DFT results

Calculations on HfZrSe2S2 [No. 10] with r2SCAN+rVV10 yield a unit cell volume (6 atoms) of 144.4 Å³.

Calculations on CeFeGe2 [No. 63] with HISS yield a unit cell volume of 278.6 Å³ and a number of formula units Z of 4.

With r2SCAN, we obtain for LiTi3O6 [No. 8] a cell volume (20 atoms) of 204.8 Å³.

Calculations on stishovite (SiO2) with WC yield a volume of the unit cell (6 atoms) of 47.47 Å³.

With MACE-MPA-0 (machine-learned potential), we obtain for TaNbO5 [No. 31] a unit cell volume (Z = 2) of 202.2 Å³.

Calculations on AgCuHgGeS4 [Ama2] with PET-OMat-S (machine-learned potential) yield a volume of the unit cell of 717.9 Å³, a number of atoms in the cell of 32 and a volume per atom of 22.43 Å³.

Calculations on L12 FePt3 with r2SCAN yield a cell volume V (4 atoms) of 58.84 Å³.

With PBEsol, we obtain for LaO [No. 216] a cell volume V (8 atoms) of 175.5 Å³.

Calculations on Cs2MgH4 [I4/mmm] with HSE06 yield a unit cell volume (14 atoms) of 277.0 Å³.

Calculations on elpasolite Rb2KInF6 with r2SCAN yield a unit-cell volume of 759.6 Å³, a number of formula units Z of 4 and a volume per atom of 18.99 Å³.

Calculations on TaVPt6 [No. 65] with HSE12s (remark: doubtful) yield a volume of the conventional unit cell of 243.0 Å³ and a number of formula units Z of 2.

Calculations on thortveitite-type Cd2V2O7 with PBEsol yield a unit cell volume (Z = 2) of 310.0 Å³ and a volume per atom of 14.09 Å³.

Calculations on HgCdSSe [P3m1] with MACE-MPA-0 (machine-learned potential) yield a conventional cell volume of 114.6 Å³ and a number of formula units Z of 1.

With MACE-MPA-0 (machine-learned potential), we obtain for HfTaGa [No. 69] a unit-cell volume of 430.7 Å³, a number of atoms in the cell of 24 and a volume per atom of 17.95 Å³.

With r2SCAN, we obtain for ScInMoO6 [No. 60] a unit cell volume (36 atoms) of 424.4 Å³ and a volume per atom of 11.79 Å³.

With r2SCAN+U, we obtain for Li2Lu2FeO5 [No. 11] a cell volume of 224.4 Å³ and a number of atoms in the cell of 20.